First-principles data

We ran r2SCAN+rVV10 with HSE06 band edges on P-4m2 HgCdTe2(112) [zincblende (110)] on P-4m2 CdZnTe2(112) [zincblende (110)], fit 4 (remark: not checked against measurements) and found that its hole barrier from HgCdTe<sub>2</sub> into CdZnTe<sub>2</sub> is 0.17 eV and its electron barrier from CdZnTe<sub>2</sub> into HgCdTe<sub>2</sub> is -0.93 eV.
We ran r2SCAN+rVV10 with HSE06 band edges on a film of aluminum phosphide (110) (F-43m) on gallium phosphide (110) (F-43m) and found that its hole barrier from AlP into GaP is -0.66 eV. As measured, the interface of AlP with GaP (zincblende) has a valence band offset of 0.55 eV (GaP's edge is the higher).
When a film of phosphorus pentoxide (100) (Pnma) on cadmium oxide (100) (Fm-3m) is calculated with r2SCAN+rVV10 with HSE06 band edges, the hole barrier from P<sub>2</sub>O<sub>5</sub> into CdO is -5.41 eV and the electron barrier from CdO into P<sub>2</sub>O<sub>5</sub> is 1.32 eV.
When a film of copper(I) bromide (110) (F-43m) on indium phosphide (110) (F-43m) is calculated with HSE06 hybrid DFT (remark: not checked against measurements), the hole barrier from CuBr into InP is 0.06 eV and the electron barrier from InP into CuBr is 0.85 eV.
We ran r2SCAN+rVV10 with HSE06 band edges on a film of copper aluminum disulfide (101) (I-42d) on lanthanum aluminate (110) (Pm-3m), coincidence cell 2 and found that its hole barrier from CuAlS<sub>2</sub> into LaAlO<sub>3</sub> is 2.56 eV and its electron barrier from LaAlO<sub>3</sub> into CuAlS<sub>2</sub> is 0.824 eV.
When a film of strontium hydride chloride (001) (P4/nmm) on V<sub>2</sub>Se<sub>9</sub>(110) (C2/c) is calculated with r2SCAN+rVV10 with HSE06 band edges, the hole barrier from SrHCl into V<sub>2</sub>Se<sub>9</sub> is -0.95 eV and the electron barrier from V<sub>2</sub>Se<sub>9</sub> into SrHCl is 2.56 eV.
We ran r2SCAN+rVV10 with HSE06 band edges on a film of barium stannate (100) (Pm-3m) on lanthanum oxybromide (001) (P4/nmm) and found that its hole barrier from BaSnO<sub>3</sub> into LaOBr is 1.87 eV and its electron barrier from LaOBr into BaSnO<sub>3</sub> is -0.574 eV.
When P42/mnm RuIn3(101) on P-4m2 AlInAs2(100) [zincblende (110)] is calculated with r2SCAN+rVV10 with HSE06 band edges, the hole barrier from RuIn<sub>3</sub> into AlInAs<sub>2</sub> is 0.598 eV and the electron barrier from AlInAs<sub>2</sub> into RuIn<sub>3</sub> is -0.241 eV.
When a film of zinc tin arsenide (101) (I-42d) on cadmium tin arsenide (101) (I-42d), coincidence cell 3 is calculated with HSE06 hybrid DFT (remark: not checked against measurements), the hole barrier from ZnSnAs<sub>2</sub> into CdSnAs<sub>2</sub> is -0.01 eV and the electron barrier from CdSnAs<sub>2</sub> into ZnSnAs<sub>2</sub> is 0.46 eV.
When a film of hafnium oxide (001) (P4<sub>2</sub>/nmc) on Zr<sub>3</sub>GeO<sub>8</sub>(001) (I-42m) is calculated with r2SCAN+rVV10 with HSE06 band edges, the hole barrier from HfO<sub>2</sub> into Zr<sub>3</sub>GeO<sub>8</sub> is 0.0407 eV and the electron barrier from Zr<sub>3</sub>GeO<sub>8</sub> into HfO<sub>2</sub> is 0.630 eV.
When a film of strontium metaniobate (010) (P2<sub>1</sub>/c) on antimony trisulfide (100) (Pnma) is calculated with r2SCAN+rVV10 with HSE06 band edges, the hole barrier from SrNb<sub>2</sub>O<sub>6</sub> into Sb<sub>2</sub>S<sub>3</sub> is -2.17 eV and the electron barrier from Sb<sub>2</sub>S<sub>3</sub> into SrNb<sub>2</sub>O<sub>6</sub> is 0.56 eV.
We ran r2SCAN+rVV10 with HSE06 band edges on a film of silver hexafluoroantimonate (110) (Ia-3) on AlGaAs<sub>2</sub>(112) (P-4m2) [zincblende (110)] and found that its hole barrier from AgSbF<sub>6</sub> into AlGaAs<sub>2</sub> is -2.61 eV and its electron barrier from AlGaAs<sub>2</sub> into AgSbF<sub>6</sub> is -1.02 eV.
We ran r2SCAN+rVV10 with HSE06 band edges on a film of V<sub>2</sub>MoO<sub>8</sub>(010) (Cmm2) on zinc orthostannate (001) (Imma) [spinel (100)] and found that its hole barrier from V<sub>2</sub>MoO<sub>8</sub> into Zn<sub>2</sub>SnO<sub>4</sub> is -0.48 eV and its electron barrier from Zn<sub>2</sub>SnO<sub>4</sub> into V<sub>2</sub>MoO<sub>8</sub> is -1.34 eV.
We ran r2SCAN+rVV10 with HSE06 band edges on a film of gold(I) iodide (001) (P4<sub>2</sub>/ncm) on barium stannate (100) (Pm-3m) and found that its hole barrier from AuI into BaSnO<sub>3</sub> is 1.13 eV and its electron barrier from BaSnO<sub>3</sub> into AuI is 0.646 eV.
When a film of tin diselenide (0001) (P-3m1) on bismuth dioxide (111) (C2/c) is calculated with r2SCAN+rVV10 with HSE06 band edges, the hole barrier from SnSe<sub>2</sub> into BiO<sub>2</sub> is 0.930 eV and the electron barrier from BiO<sub>2</sub> into SnSe<sub>2</sub> is -0.110 eV.
When a film of cadmium cyanamide (01-12) (R-3m) on terbium nitride (100) (Fm-3m) is calculated with r2SCAN+rVV10 with HSE06 band edges (remark: 4f levels left out), the hole barrier from CdCN<sub>2</sub> into TbN is -1.44 eV and the electron barrier from TbN into CdCN<sub>2</sub> is 1.43 eV.
We ran r2SCAN+rVV10 with HSE06 band edges on a film of hafnium silicate (110) (I4<sub>1</sub>/amd) on Na<sub>4</sub>OI<sub>2</sub>(001) (I4/mmm) and found that its hole barrier from HfSiO<sub>4</sub> into Na<sub>4</sub>OI<sub>2</sub> is -3.57 eV and its electron barrier from Na<sub>4</sub>OI<sub>2</sub> into HfSiO<sub>4</sub> is 0.00 eV.
When a film of magnesium silicon nitride (100) (Pna2<sub>1</sub>) on AlGaN<sub>2</sub>(010) (Pmc2<sub>1</sub>) [wurtzite (10-10)] is calculated with r2SCAN+rVV10 with HSE06 band edges, the hole barrier from MgSiN<sub>2</sub> into AlGaN<sub>2</sub> is -0.27 eV and the electron barrier from AlGaN<sub>2</sub> into MgSiN<sub>2</sub> is 0.93 eV.
When a film of copper zinc silicon sulfide (010) (Pmn2<sub>1</sub>) on lithium iodide (110) (Fm-3m), coincidence cell 2 is calculated with r2SCAN+rVV10 with HSE06 band edges, the hole barrier from Cu<sub>2</sub>ZnSiS<sub>4</sub> into LiI is 0.914 eV and the electron barrier from LiI into Cu<sub>2</sub>ZnSiS<sub>4</sub> is -1.35 eV.
When a film of gallium phosphide (100) (F-43m) on zinc sulfide (100) (F-43m), coincidence cell 2 is calculated with r2SCAN+rVV10, the hole barrier from GaP into ZnS is 0.52 eV. In the lab, the interface of ZnS with GaP shows a valence band offset of 0.83 eV (GaP's edge is the higher).
We ran r2SCAN+rVV10 with HSE06 band edges on a film of lithium chloride (100) (Fm-3m) on potassium auride oxide (110) (Pm-3m), coincidence cell 2 and found that its hole barrier from LiCl into K<sub>3</sub>AuO is -4.22 eV and its electron barrier from K<sub>3</sub>AuO into LiCl is 2.27 eV.
We ran r2SCAN+rVV10 with HSE06 band edges on a film of Ge<sub>4</sub>As<sub>2</sub>Te<sub>7</sub>(0001) (R-3m) on chromia(0001) (R-3c) and found that its hole barrier from Ge<sub>4</sub>As<sub>2</sub>Te<sub>7</sub> into Cr<sub>2</sub>O<sub>3</sub> is 1.94 eV and its electron barrier from Cr<sub>2</sub>O<sub>3</sub> into Ge<sub>4</sub>As<sub>2</sub>Te<sub>7</sub> is -2.44 eV.
When Pnma Ca2GeO4(101) on I41/amd ZrSiO4(100) is calculated with r2SCAN+rVV10 with HSE06 band edges, the hole barrier from Ca<sub>2</sub>GeO<sub>4</sub> into ZrSiO<sub>4</sub> is 0.47 eV and the electron barrier from ZrSiO<sub>4</sub> into Ca<sub>2</sub>GeO<sub>4</sub> is -0.57 eV.
We ran r2SCAN+rVV10 with HSE06 band edges on a film of barium sulfide (100) (Fm-3m) on silicon(111) (Fd-3m) and found that its hole barrier from BaS into Si is -2.31 eV and its electron barrier from Si into BaS is -0.365 eV.